DFT results

Crystal; Symmetry; Case; Method; Remark; Result
β-trisilicon tetranitride; -; P_Si–Si_N complex; HSE06; "P_Si–Si_N(0) can rearrange into a lower defect; P_Si–Si_N can rearrange into a lower defect"; "metastable E(+/0) - E_VBM 1.18 eV; metastable E_CBM - E(+/0) 4.60 eV"
bixbyite yttrium sesquioxide; -; F_O–N_O complex; r2SCAN; -; "metastable E(4+/3+) - E_VBM 0.10 eV; metastable E(3+/2+) - E_VBM 0.88 eV; metastable E(2+/+) - E_VBM 0.38 eV"
zircon-type ZrSiO4; -; N_O–P_Si complex; HSE06; "N_O–P_Si(+5) may not be converged; the host may rearrange around N_O–P_Si(+5)"; "metastable E(5+/4+) - E_VBM 0.65 eV; metastable E_CBM - E(5+/4+) 5.80 eV"
monoclinic ZrO2; P21/c; F on O's site next to Mg on Zr's site; r2SCAN; -; metastable E(0/−) - E_VBM 0.12 eV
wurtzite GaN; P63mc; Sc on Ga's site next to interstitial F; r2SCAN; "Sc_Ga–F_i(+1) can rearrange into a lower defect; Sc_Ga–F_i can rearrange into a lower defect; the host may rearrange around Sc_Ga–F_i(+1)"; metastable E(+/0) - E_VBM -0.07 eV
zinc-blende ZnS; -; Vac_S–Vac_S complex; HSE06; -; "metastable E(+/0) - E_VBM 1.19 eV; metastable E_CBM - E(+/0) 2.18 eV; metastable E(0/−) - E_VBM 2.92 eV; metastable E_CBM - E(0/−) 0.45 eV; metastable E(−/2−) - E_VBM 2.83 eV; metastable E_CBM - E(−/2−) 0.54 eV"
α-aluminum(III) oxide; -; Ga_Al–O_i complex; HSE06; "some electrons of Ga_Al–O_i(-4) may be the host's own; Ga_Al–O_i(-4) may not be converged"; "metastable E(3−/4−) - E_VBM 7.09 eV; metastable E_CBM - E(3−/4−) 1.02 eV"
rutile titanium(IV) oxide; P42/mnm, no. 136; F_O–Vac_Ti complex; HSE06; "sensitive to the host's soft mode; the host may rearrange around F_O–v_Ti(+1); the host may rearrange around F_O–v_Ti(0); F_O–v_Ti can rearrange into a lower defect"; "metastable E(+/0) - E_VBM 1.35 eV; metastable E_CBM - E(+/0) 2.04 eV"